r2SCAN+rVV10 with HSE06 band edges gives LiNbO3(11-20) (R3c) on a LaCuO2(11-20) (R-3m) substrate an E_v(LiNbO3) - E_v(LaCuO2) of -2.03 eV and an E_c(LiNbO3) - E_c(LaCuO2) of -0.81 eV. r2SCAN+rVV10 predicts that Ag2HgSiSe3S [Cm] has a ΔE_hull of 42 meV per atom, a cohesive energy of 3.20 eV per atom, a ρ_calc of 6.11 g/cm3 and a formation energy with SOC of -0.319 eV per atom. hybrid DFT (HSE06) gives the point defect Co_{Ti} in titanium orthosilicate [F-43m] (remark: further charges may be stable) an ε(0/-1) − E_v of 2.31 eV, an E_c − ε(0/-1) of 3.55 eV, an ε(-1/-2) − E_v of 4.83 eV and an E_c − ε(-1/-2) of 1.02 eV. r2SCAN+rVV10 predicts that InSnF3 [P21/m] has a Sn–F nearest-neighbor distance of 2.06 angstrom and an In–F nearest-neighbor distance of 2.43 angstrom. DFT (r2SCAN) gives Sc6Pd5Ag [Immm] an imaginary dielectric function ε_2 (interband only) at 3 eV of 5.5 and an imaginary dielectric function ε_2 (interband only) at 5 eV of 13. r2SCAN with spin–orbit coupling gives Ba2GeSb4S10 [P4_2/mbc] a VB spin splitting of 0.00 meV, a VB spin-splitting coefficient α of 0.00 eV Å, an energy separation of the spin-split conduction bands of 0.00 meV and a conduction band spin splitting parameter α_c of 0.00 eV Å. r2SCAN+rVV10 predicts that Sr2RhIrGe2 [Ibam] has a σ_abs/V for a small spherical nanoparticle in water at λ = 400–700 nm of 21 μm²/μm³ and a σ_abs/V for a small spherical nanoparticle in water at λ = 700–1350 nm of 9.0 μm²/μm³. HSEsol predicts that cadmium silicon phosphide chalcopyrite has a G (polycrystalline average) of 44.6 GPa, a Young's modulus (isotropic average) of 115 GPa, an orientation-averaged Poisson's ratio of 0.286, a C11 of 135 GPa, a C12 of 64.7 GPa and a C13 of 71.4 GPa.